CsTi2OTe2 in P4/mmm by DFT-r2SCAN => volume of the conventional unit cell 154.6 Å³, number of formula units Z 1
ZnRu<sub>2</sub>Ni in #123 by AM05 => volume of the conventional unit cell 50.19 Å³, number of atoms in the cell 4, volume per atom 12.55 Å³
AlCu<sub>2</sub>Co in #10 by DFT-PBE => volume of the conventional unit cell (4 atoms) 48.17 Å³
ScTlGe in F-43m by DFT-PBE => volume of the conventional unit cell 314.8 Å³, number of formula units Z 4